Computed values

Task: estimate the r2SCAN+rVV10 result for La2BiS (R-3m, #166).
Answer: theoretical density 7.06 g/cm^3, E_hull (compound itself excluded from the hull) 68 meV/atom, E_coh 5.34 eV atom⁻¹ and DOS at the Fermi level 0.51 per eV per atom

Task: estimate the r2SCAN result for NaY2RuO6 (P2_1/c, #14).
Answer: theoretical density 5.45 g/cm^3, E_hull (compound itself excluded from the hull) 12 meV/atom and E_coh 5.92 eV atom⁻¹

Q: What does r2SCAN give for FeCoPd2As2 (P-4m2)?
A: The theoretical density is 9.28 g/cm^3, the E_hull (compound itself excluded from the hull) is 110 meV/atom, the E_coh is 4.09 eV atom⁻¹ and the DOS at the Fermi level is 0.35 per eV per atom.

Q: What does r2SCAN give for Mn3CuPo4 (P-42m, #111)?
A: The theoretical density is 7.25 g/cm^3, the E_hull (compound itself excluded from the hull) is 54 meV/atom, the E_coh is 3.02 eV atom⁻¹ and the DOS at the Fermi level is 0.34 per eV per atom.

Task: estimate the r2SCAN result for CuGePSe (R3m, #160).
Answer: theoretical density 5.022 g/cm^3, avg. NN distance rNN 2.279 angstrom, cell parameter a 3.846 angstrom, c-axis length 19.05 angstrom and ⟨d⟩ from the Se site to its 4 NNs 2.369 angstrom

Q: What does r2SCAN give for AuWTe4 (P2_1/m, #11) (nonmagnetic calculation)?
A: The theoretical density is 8.23 g/cm^3, the E_coh is 3.39 eV atom⁻¹ and the DOS at the Fermi level is 0.556 per eV per atom.

Task: estimate the r2SCAN result for KNbTe2 (P-6m2, #187).
Answer: theoretical density 5.654 g/cm^3, avg. NN distance rNN 2.989 angstrom, cell parameter a 3.877 angstrom, c-axis length 8.738 angstrom and ⟨d⟩ from the K site to its 6 NNs 3.453 angstrom

Q: What does a learned potential give for amorphous silicon tantalum oxynitride (Ta/(Si+Ta) = 0.41, N/(N+O) = 0.2)?
A: The mass per unit volume is 4.525 g/cm^3, the atomic density is 67.074 atoms/nm³ and the mean cation coordination number is 4.451.

Task: estimate the r2SCAN+rVV10 result for amorphous Si0.59P0.27Al0.14O2.065 (remark: a learned potential made the glass).
Answer: mass per unit volume 2.36 g/cm^3

Q: What does r2SCAN+rVV10 give for MgAl2B2 (P-3m1, #164)?
A: The theoretical density is 2.47 g/cm^3, the E_hull (compound itself excluded from the hull) is 298 meV/atom, the E_coh is 4.20 eV atom⁻¹ and the DOS at the Fermi level is 0.45 per eV per atom.

Q: What does r2SCAN give for CsCuO (Cmcm, #63)?
A: The theoretical density is 4.51 g/cm^3, the E_hull (compound itself excluded from the hull) is -56 meV/atom and the E_coh is 3.54 eV atom⁻¹.

Task: estimate the r2SCAN+U result for lanthanum nickel manganite (P2_1/c, #14).
Answer: theoretical density 6.93 g/cm^3 and E_hull (compound itself excluded from the hull) -49 meV/atom